At the HSE06 with spin–orbit coupling level, electrons in GeP7 (P21/c) shows a thermoelectric power (TEP) at 600 K with doping of 1e+18 per cubic centimetre of -649 uV/K, a thermoelectric power (TEP) at 600 K with doping of 1e+19 per cubic centimetre of -452 uV/K, a thermoelectric power (TEP) at 600 K with doping of 1e+20 per cubic centimetre of -258 uV/K and a thermoelectric power (TEP) at 600 K with doping of 1e+21 per cubic centimetre of -99 uV/K.
According to r2SCAN with spin–orbit coupling, holes in orthorhombic TiP2S6 (Fdd2) has a thermoelectric power (TEP) at 600 K with doping of 1e+18 per cubic centimetre of 727 uV/K, a thermoelectric power (TEP) at 600 K with doping of 1e+19 per cubic centimetre of 529 uV/K, a thermoelectric power (TEP) at 600 K with doping of 1e+20 per cubic centimetre of 330 uV/K and a thermoelectric power (TEP) at 600 K with doping of 1e+21 per cubic centimetre of 131 uV/K.